Simulation summary

r2SCAN+rVV10 predicts that a neutral missing tellurium atom in barium silver telluride BaAg2Te2 [Pnma, orthorhombic] (4c site (0.31, 0.25, 0.52), under Te-rich conditions) has a formation energy of 2.00 eV.